Simulation summary

r2SCAN+rVV10 predicts that Sn(100) bonded to Sr-terminated cubic perovskite-type SrMoO3(001) has a reversible work per unit area to separate the interface into two free surfaces of 0.97 J/m2, a work of adhesion (capped at twice the metal surface energy) of 0.97 J/m2 and a contact angle of 51 degrees. r2SCAN+rVV10 predicts that hexagonal LaSeF(0001) deposited on cubic Rb2PbCl6(111) has a work per unit area to separate the interface into two free surfaces of 0.438 J/m2, a minimum interfacial distance of 2.79 Å and a potential step due to the interface dipole of -2.24 eV. r2SCAN+rVV10 predicts that Fm-3m NdSb(100) on Fm-3m Au(100) has a work per unit area to separate the interface into two free surfaces of 1.86 J/m2, a minimum interfacial distance of 2.79 Å and a contact potential difference of -1.14 eV. r2SCAN+rVV10 predicts that tetragonal NbP(101) deposited on fcc Ag(111) has a work per unit area to separate the interface into two free surfaces of 2.05 J/m2, a minimum interfacial distance of 2.40 Å and a contact potential difference of -0.162 eV. r2SCAN+rVV10 gives cubic Co2MnSi(111) deposited on trigonal Er2O2Se(0001) (remark: this method failed a lab check: work of separation) a work per unit area to separate the interface into two free surfaces of 2.49 J/m2. r2SCAN+rVV10 predicts that rhombohedral Bi2GeTe4(0001) deposited on cubic Si(100), lattice match 4 has a work per unit area to separate the interface into two free surfaces of 0.626 J/m2, a minimum interfacial distance of 2.63 Å and a potential step due to the interface dipole of -0.279 eV. r2SCAN+rVV10 predicts that tetragonal SnO(001) deposited on tetragonal CuInS2(110) has a work per unit area to separate the interface into two free surfaces of 0.481 J/m2, a minimum interfacial distance of 2.63 Å and a potential step due to the interface dipole of -1.02 eV. r2SCAN+rVV10 predicts that tetragonal NbAs(101) deposited on SiC(110) (F-43m) (remark: this method failed a lab check: work of separation) has a work per unit area to separate the interface into two free surfaces of 2.67 J/m2.